Calculated properties

- Au5Ca6 (Immm): DFT (r2SCAN) total spin moment 0.00 μB per formula unit
- C-type Er2Si2O7: DFT (r2SCAN) (remark: 4f moments left out) total spin moment 0.00 μB per formula unit
- PtVSi (Pnma): DFT (LDA) total spin moment 0.00 μB per formula unit
- AgAuMn (I4mm): DFT-PBEsol total spin moment 4.00 μB per formula unit
- Al8Cu4Mg (I4/mmm): DFT (r2SCAN) total spin moment 0.00 μB per formula unit
- Ti2Sc2B5C (P-3m1): DFT-PBEsol total spin moment 0.00 μB per formula unit
- Sn3BiLiTe5 (R3m): r²SCAN+rVV10 total spin moment 0.00 μB per formula unit
- Ra2H3Br (P-3m1): DFT (r2SCAN) total spin moment 0.00 μB per formula unit
- In7Au6Hf5 (P3m1): DFT (r2SCAN) total spin moment 0.00 μB per formula unit
- TaHgOF4 (C2): r²SCAN+rVV10 total spin moment 0.00 μB per formula unit
- ReTaS3Se (P3m1): PBE+rVV10L total spin moment 0.29 μB per formula unit
- Ga2Fe3 (R-3m): DFT (r2SCAN) total spin moment 6.54 μB per formula unit
- L10 PtCo (P4/mmm): DFT-PBE total spin moment 2.21 μB per formula unit
- Be3CuCo2 (P-3m1): DFT (r2SCAN) total spin moment 0.00 μB per formula unit
- In2ZnRh4Fe (P4/mmm): rVV10 total spin moment 4.38 μB per formula unit
- CeIClF (R3m): r²SCAN+rVV10 total spin moment 0.00 μB per formula unit
- GaNiKF6 (Imma): DFT (r2SCAN) total spin moment 0.00 μB per formula unit
- ScZr7N8 (P-6m2): r²SCAN+rVV10 total spin moment 0.00 μB per formula unit
- vacancy-ordered double perovskite PtK2I6 (Fm-3m): r²SCAN+rVV10 total spin moment 0.00 μB per formula unit
- ReFrF6 (R-3m): DFT (r2SCAN) total spin moment 2.0 μB per formula unit
- NiTi4Ge3 (I4/mcm): DFT (r2SCAN) total spin moment 3.27 μB per formula unit
- In2CdNi2 (P-3m1): DFT (r2SCAN) total spin moment 0.00 μB per formula unit
- TaYbLi2F8 (I-4): DFT (r2SCAN) total spin moment 1.00 μB per formula unit
- NdBN2 (P21): r²SCAN+rVV10 (remark: 4f moments left out) total spin moment 0.00 μB per formula unit